Calculated properties

formula  symmetry  system  experiment  theory  remark  result
NASICON NaTi2(PO4)3  -  -  -  r2SCAN  -  electron DOS effective mass 17 m_e; effective conduction band density of states (300 K) 1.7e+21 cm⁻³; energy separation to the next conduction band 0.00 eV; effective mass (holes) 1.9 m_e; hole DOS mass mdh 2.2 m_e; effective valence band density of states (300 K) 8.1e+19 cm⁻³
ZrTiO4  P21212  -  -  r2SCAN  -  hole eff. mass (a direction) 2.0 m_e; m*h,b 3.5 m_e; mh* along c 5.6 m_e
rhombohedral Bi2 Ca1 Te4  R-3m  conduction-band electrons  -  r²SCAN+SOC  The undoped crystal's own electrons and holes change the coefficient by 10 μV/K or more up to 10¹⁸ per cm³ at 300 K, up to 10¹⁹ at 600 K and up to 10¹⁹ at 900 K, and the second set's often at heavier doping and lower temperature too. Those values hang on the gap, and on giving electrons and holes the same relaxation time. r2SCAN usually makes a gap too narrow. HSE06 gives these bands a gap of 0.16 eV  S (600 K, doping 1e+18 cm⁻³) -77 μV/K; S (600 K, doping 1e+19 cm⁻³) -129 μV/K; S (600 K, doping 1e+20 cm⁻³) -88 μV/K
trigonal Ag2 Mg7  P-3m1  -  -  r2SCAN  -  magnetization M 0.00 μB per atom
tetragonal O6 Rh1 Sr2 Ta1  I4/m  hole-type charge carriers  -  HSE06+SOC  -  S (900 K, doping 1e+18 cm⁻³) 851 μV/K; S (900 K, doping 1e+19 cm⁻³) 652 μV/K; S (900 K, doping 1e+20 cm⁻³) 454 μV/K; S (900 K, doping 1e+21 cm⁻³) 258 μV/K
tetragonal Fe1 Rh1 Si2 Sr1  I-4m2  -  -  r²SCAN+SOC  -  Fe orbital magnetic moment (spin quantization axis along b) 0.066 Bohr magnetons
tetragonal Mg1 Ni4 P2  P4_2/mnm  neutral P-on-Ni antisite defect (P_Ni), 28-atom supercell, elemental reference states  -  MACE-MPA-0 (machine-learned potential)  -  E_f 1.35 eV
tetragonal Br1 Cl1 In1 K1  P4mm  -  -  r²SCAN+SOC  -  spin-orbit-induced spin splitting in the valence band 4 meV; valence-band linear Rashba/Dresselhaus spin-splitting coefficient 0.31 eV Å; spin-orbit-induced spin splitting in the conduction band 14 meV; conduction-band spin-splitting coefficient α 0.47 eV Å
Föppl-structure LiO  -  Co-on-Li substitution (Co_Li) (site 1 of 2), on 1 of 36 sublattice sites  -  EV93  -  net spin magnetic moment per cell 2 Bohr magnetons; largest on-site spin moment 1.903 Bohr magnetons
orthorhombic Rh2 Ta1 Zn1  Pmmm  -  -  HSE06  without LO-TO splitting  highest-frequency Γ mode without LO–TO splitting 220 1/cm
monoclinic O1 S2 Tm2  P2_1/c  -  -  r2SCAN  without LO-TO splitting  highest-frequency Γ mode without LO–TO splitting 542 1/cm
F-43m GaP(110) on P31c Si3N4(10-10)  -  -  -  r²SCAN+rVV10  -  work of interfacial separation 1.47 J/m^2; shortest film–substrate distance 2.00 angstrom; interface dipole 1.07 eV
orthorhombic LuCrO3  -  -  -  r²SCAN+U  -  Pugh ratio (K/G) 1.97; compressional wave velocity 6.46 km/s; transverse sound velocity 3.55 km/s; average sound velocity 3.96 km/s; Debye characteristic temperature 536 K; κph,min 1.6 W m-1 K-1
triclinic Ag1 Mg2 O6 W1  P1  T = 600 K  -  r2SCAN  -  median heat-carrier MFP 12 nm; κ-weighted median phonon speed 2.9 km/s; κ-weighted median phonon relaxation time 3.6 ps
monoclinic As2 Cu1 O6  C2/m  -  -  r²SCAN shifted to the HSE06 gap  -  refractive index at 589 nm in a direction 35° from the a axis 1.88; refractive index at 41° from [001] at a wavelength of 589 nm 2.01; b-axis refractive index at 589 nm 2.02
monoclinic Cl3 H2 I1 Rb6  C2/m  -  -  r²SCAN+rVV10  -  electron DOS effective mass 0.91 m_e; effective conduction band density of states (300 K) 2.2e+19 cm⁻³; energy separation to the next conduction band 0.42 eV; effective mass (holes) 13 m_e; hole DOS mass mdh 17 m_e; effective valence band density of states (300 K) 1.7e+21 cm⁻³
trigonal K1 Mo1 O6 Ta1  P3  -  -  r2SCAN  -  E_above_hull 70 meV/atom; cohesive energy per atom 6.01 eV atom⁻¹; density 4.88 g/cc; ΔHf (incl. SOC) -2.512 eV atom⁻¹
tetragonal Cu2 Ge1 Mg1 Se4  I-42m  -  -  r2SCAN  -  high-frequency dielectric constant ε∞ 9.51; frequency of the lowest-lying optic mode at the zone centre 60 1/cm; maximum zone-center phonon frequency with LO-TO splitting 303 1/cm; inverse effective dielectric constant (1/ε∞ − 1/ε_0) 0.0187
Mg2C3  Pnnm  -  Mg2C3 (β, monoclinic, C2/m): bulk modulus 103 GPa  r2SCAN  -  B0 96 GPa
Tb3Ag3Ga8  Immm  (012) surface  -  r2SCAN  -  E_surf 1.08 J/m^2
hexagonal Al2 Cu4 Sr1 Zr1  P-6m2  -  -  r2SCAN  -  formation energy per atom -0.26 eV atom⁻¹
FeSi0.733Ti0.267  Pm-3m  configurationally random alloy  -  r2SCAN  -  mixing energy per atom (ΔE_mix) -110.1 meV/atom; ΔH_mix/[x(1 − x)] -1.126 eV per shared site; density 6.89 g/cc; relative excess volume V^E/V_Vegard -0.3 %
tetragonal As1 Sb2 Y3  I4/mmm  -  -  r²SCAN+rVV10  -  average Bader volume of Y 16.4 Å³; average Bader volume of Sb 40.7 Å³; average Bader volume of As 36.5 Å³
Cr2AsSe  P-6m2  -  -  r2SCAN  -  minimum chromium–arsenic bond distance d_min 2.59 angstrom; minimum chromium–selenium bond distance d_min 2.66 angstrom
tetragonal Co1 Ge1 Mg1  P4/nmm  +0.75% equibiaxial strain in (001)  -  HISS  -  lowest optical-branch frequency at the BZ center (negative for an imaginary mode) 157.9 1/cm
tetragonal In5 Rh2 Zn1(001) slab  P4_2/m  10.7 Å thick film  -  vdW-DF3-opt2  -  electron work function 4.43 eV
orthorhombic Co3 Hf1 Mn1 Mo1 Zn2  Pmm2  -  -  r2SCAN  -  density 9.87 g/cc; cohesive energy per atom 4.12 eV atom⁻¹; total DOS at the Fermi energy 0.414 per eV per atom
tetragonal Ni1 Pt1 Ti1 Zn1  I-4m2  -1.5% axial strain in the [100] direction  -  LAK  -  average Fermi velocity 2.007 10⁵ m/s
rhombohedral B6 Fe1 O18 Sr6 Y1  R-3  -  -  r²SCAN+U  -  effective hole mass parallel to the ab plane 15 m_e; mh* along c 7.2 m_e
orthorhombic Au2 V1  Cmcm  -  -  vdW-DF2  -  D(E) averaged from about 0.4 eV below to about 0.4 eV above EF 0.857 states/eV per atom; largest on-site spin moment 2.196 Bohr magnetons
hcp Hf  P63/mmc  at 600 K  -  r2SCAN  -  size of cubic forces relative to harmonic forces in per cent for classical thermal motion 20; percentage of the inverse lifetime of heat-carrying phonons due to four-phonon collisions 18; percentage of κ_lat carried by phonon coherences 1
Hf6NO  R-3  -  -  r2SCAN  -  V/N 17.2 A^3/atom